Simulation summary

r²SCAN+rVV10 run on HfCr2 (Fd-3m) finished: unit-cell volume (24 atoms) = 348.1 Å³, volume per atom = 14.50 Å³
PET-MAD-S 1.6 (machine-learned potential) run on AgAl4 (C2/m) finished: unit-cell volume (10 atoms) = 161.5 Å³
MACE-MPA-0 (machine-learned potential) run on Cu2PtNiAl4 (P4/mmm) finished: unit-cell volume (8 atoms) = 105.4 Å³
r²SCAN run on LiPd4H5 (I4/m) finished: unit-cell volume = 170.8 Å³, number of atoms in the cell = 20
SevenNet-l3i5 (machine-learned potential) run on InAl5As3P3 (P3m1) finished: unit-cell volume = 275.1 Å³, number of formula units Z = 1
r²SCAN run on PdAuCu3 (C2/c) finished: unit-cell volume = 269.1 Å³, number of atoms in the cell = 20
r²SCAN run on C15b ZrNi5 finished: unit-cell volume = 293.8 Å³, number of formula units Z = 4
r²SCAN run on PbAlF7 (Imma) finished: unit-cell volume (36 atoms) = 544.0 Å³
SevenNet-l3i5 (machine-learned potential) run on BaPdPbSi2 (I4mm) finished: unit-cell volume = 237.2 Å³, number of atoms in the cell = 10
MACE-MPA-0 (machine-learned potential) run on MgLa2SnO6 (R-3) finished: unit-cell volume (hexagonal axes) = 394.3 Å³, number of formula units Z = 3, volume per atom = 13.14 Å³
PET-OMat-S (machine-learned potential) run on Cu7In3 (C2) finished: unit-cell volume = 298.9 Å³, number of formula units Z = 2
mBEEF run on Rb2NaMgF6 (Fm-3m) finished: unit-cell volume = 621.4 Å³, number of atoms in the cell = 40, volume per atom = 15.53 Å³
PBEsol run on BaSrMg2SiGe (Imm2) finished: unit-cell volume = 637.0 Å³, number of formula units Z = 4
r²SCAN run on Cd5Se3Te2 (Imm2) finished: unit-cell volume = 625.0 Å³, number of formula units Z = 2
PET-MAD-S 1.6 (machine-learned potential) run on K2CdSiSe4 (I-4) finished: unit-cell volume = 477.4 Å³, number of atoms in the cell = 16
PBEsol run on Sn2SeSO10 (C2) finished: unit-cell volume = 387.5 Å³, number of atoms in the cell = 28